Calculated properties

At the r2SCAN+rVV10 level, PaOF$_3$ (Cmcm, No. 63) shows a net moment per formula unit of 0.00 μB.
At the r2SCAN+rVV10 level, chalcopyrite CuGaTe2 (I-42d) shows a net moment per formula unit of 0.00 μB.
At the HSE06 level, Ca2Ga2O2Se3 (P-3m1) shows a net moment per formula unit of 0.00 μB.
According to r2SCAN+rVV10, AlGeTe (R$\bar{3}$m, No. 166) has a net moment per formula unit of 0.00 μB.
At the optB86b-vdW level, CdCl2-type nickelous iodide (remark: in its own antiferromagnetic order) shows a net moment per formula unit of 0.00 μB.
According to r2SCAN, NiAs-type RhBi (P63/mmc) has a net moment per formula unit of 0.00 μB.
According to r2SCAN+rVV10, La2C2Te (Cmcm) has a net moment per formula unit of 0.00 μB.
According to LDA, Co$_5$Ir (P$\bar{6}$2m, No. 189) has a net moment per formula unit of 7.87 μB.